Simulation summary

Calculations on Tl2TeI2Cl4 (I4/m) with r2SCAN+rVV10 yield a mean on site force constant (Tl) of 17 N/m, a mean on site force constant (Te) of 177 N/m, a mean on site force constant (I) of 47 N/m and a mean on site force constant (Cl) of 49 N/m.
Calculations on Al<sub>2</sub>Mg<sub>2</sub>Te<sub>2</sub>Se<sub>3</sub> (P-3m1) with r2SCAN+rVV10 yield a mean on site force constant (Mg) of 63 N/m, a mean on site force constant (Al) of 161 N/m, a mean on site force constant (Te) of 119 N/m and a mean on site force constant (Se) of 103 N/m.
With r²SCAN, we obtain for LaPS (Pnma) a mean on site force constant (La) of 129 N/m, a mean on site force constant (P) of 147 N/m and a mean on site force constant (S) of 99 N/m.
Calculations on CoSc (Pm-3m) with r²SCAN yield a mean on site force constant (Sc) of 135 N/m and a mean on site force constant (Co) of 102 N/m.
With r²SCAN, we obtain for MgCaB<sub>14</sub> (Imma) a mean on site force constant (Ca) of 122 N/m, a mean on site force constant (Mg) of 203 N/m and a mean on site force constant (B) of 328 N/m.
Calculations on MgAs2O6 (P63/mcm) with r²SCAN yield a mean on site force constant (Mg) of 85 N/m, a mean on site force constant (As) of 636 N/m and a mean on site force constant (O) of 294 N/m.
Calculations on PbTe<sub>2</sub> (Pa-3) with r2SCAN+rVV10 yield a mean on site force constant (Pb) of 50 N/m and a mean on site force constant (Te) of 73 N/m.
Calculations on SnSc<sub>2</sub>Te<sub>4</sub> (C2/m) with r2SCAN+rVV10 yield a mean on site force constant (Sc) of 90 N/m, a mean on site force constant (Sn) of 45 N/m and a mean on site force constant (Te) of 78 N/m.
With r2SCAN+rVV10, we obtain for AlGaMnSe<sub>4</sub> (I-4) a mean on site force constant (Mn) of 105 N/m, a mean on site force constant (Ga) of 157 N/m, a mean on site force constant (Al) of 172 N/m and a mean on site force constant (Se) of 132 N/m.
Calculations on Zn<sub>3</sub>Te<sub>2</sub>Se (Cc) with r2SCAN+rVV10 yield a mean on site force constant (Zn) of 92 N/m, a mean on site force constant (Te) of 132 N/m and a mean on site force constant (Se) of 132 N/m.
Calculations on Zr<sub>2</sub>Ba<sub>3</sub>S<sub>7</sub> (P4<sub>2</sub>/mnm) with r2SCAN+rVV10 yield a mean on site force constant (Ba) of 55 N/m, a mean on site force constant (Zr) of 178 N/m and a mean on site force constant (S) of 101 N/m.
With r2SCAN+rVV10, we obtain for anti-CdCl2-type Cs2O (R-3m) a mean on site force constant (Cs) of 44 N/m and a mean on site force constant (O) of 44 N/m.
With r2SCAN+U, we obtain for SnMnO<sub>4</sub> (Cmmm) a mean on site force constant (Mn) of 405 N/m, a mean on site force constant (Sn) of 436 N/m and a mean on site force constant (O) of 246 N/m.
With r2SCAN+rVV10, we obtain for CaIn2P2 (R-3m) a mean on site force constant (Ca) of 71 N/m, a mean on site force constant (In) of 119 N/m and a mean on site force constant (P) of 130 N/m.
With r²SCAN, we obtain for TaLi<sub>2</sub>O<sub>3</sub> (Immm) a mean on site force constant (Li) of 63 N/m, a mean on site force constant (Ta) of 385 N/m and a mean on site force constant (O) of 197 N/m.
Calculations on vacancy-ordered double perovskite SnCs<sub>2</sub>Cl<sub>6</sub> (Fm-3m) with r2SCAN+rVV10 yield a mean on site force constant (Cs) of 28 N/m, a mean on site force constant (Sn) of 254 N/m and a mean on site force constant (Cl) of 72 N/m.
Calculations on layered MnLi<sub>2</sub>O<sub>3</sub> (C2/m) with r2SCAN+U yield a mean on site force constant (Li) of 62 N/m, a mean on site force constant (Mn) of 491 N/m and a mean on site force constant (O) of 225 N/m.
Calculations on Mg<sub>2</sub>SrSb<sub>2</sub> (P-3m1) with r2SCAN+rVV10 yield a mean on site force constant (Sr) of 59 N/m, a mean on site force constant (Mg) of 70 N/m and a mean on site force constant (Sb) of 97 N/m.
Calculations on Rh2O3(II)-type Al<sub>2</sub>O<sub>3</sub> with r²SCAN yield a mean on site force constant (Al) of 323 N/m and a mean on site force constant (O) of 301 N/m.
With r²SCAN, we obtain for Bi<sub>2</sub>Ni<sub>2</sub>HfMg (I-42d) a mean on site force constant (Mg) of 67 N/m, a mean on site force constant (Hf) of 167 N/m, a mean on site force constant (Ni) of 120 N/m and a mean on site force constant (Bi) of 154 N/m.
With r²SCAN, we obtain for RuAsTe (P21/c) a mean on site force constant (Ru) of 283 N/m, a mean on site force constant (As) of 206 N/m and a mean on site force constant (Te) of 187 N/m.
With r²SCAN, we obtain for Hf3Al2 (P42/mnm) a mean on site force constant (Hf) of 131 N/m and a mean on site force constant (Al) of 146 N/m.
With r²SCAN, we obtain for SrCuAs (P63/mmc) a mean on site force constant (Sr) of 72 N/m, a mean on site force constant (Cu) of 74 N/m and a mean on site force constant (As) of 113 N/m.
With r²SCAN, we obtain for ZnMg<sub>6</sub>CaO<sub>8</sub> (P4/mmm) a mean on site force constant (Ca) of 295 N/m, a mean on site force constant (Mg) of 162 N/m, a mean on site force constant (Zn) of 124 N/m and a mean on site force constant (O) of 176 N/m.
With r2SCAN+U, we obtain for Ba2NdMoO6 (P-1) a mean on site force constant (Ba) of 86 N/m, a mean on site force constant (Nd) of 237 N/m, a mean on site force constant (Mo) of 446 N/m and a mean on site force constant (O) of 149 N/m.
Calculations on Ba2FeSbO6 (Fm-3m) with r2SCAN+U yield a mean on site force constant (Ba) of 130 N/m, a mean on site force constant (Fe) of 182 N/m, a mean on site force constant (Sb) of 524 N/m and a mean on site force constant (O) of 160 N/m.
With r2SCAN+rVV10, we obtain for Ga<sub>2</sub>Se<sub>5</sub> (I4/m) a mean on site force constant (Ga) of 153 N/m and a mean on site force constant (Se) of 113 N/m.
Calculations on Zr5GaSn3 (P63/mcm) with r²SCAN yield a mean on site force constant (Zr) of 144 N/m, a mean on site force constant (Ga) of 147 N/m and a mean on site force constant (Sn) of 135 N/m.
With r2SCAN+U, we obtain for CrSrNaF<sub>6</sub> (P2<sub>1</sub>/c) a mean on site force constant (Na) of 53 N/m, a mean on site force constant (Sr) of 117 N/m, a mean on site force constant (Cr) of 488 N/m and a mean on site force constant (F) of 119 N/m.
Calculations on Re3As7 (Im-3m) with r²SCAN yield a mean on site force constant (Re) of 252 N/m and a mean on site force constant (As) of 177 N/m.
With r²SCAN, we obtain for B11 CuTi a mean on site force constant (Ti) of 162 N/m and a mean on site force constant (Cu) of 99 N/m.
Calculations on Ir<sub>2</sub>P (Fm-3m) with r²SCAN yield a mean on site force constant (Ir) of 257 N/m and a mean on site force constant (P) of 214 N/m.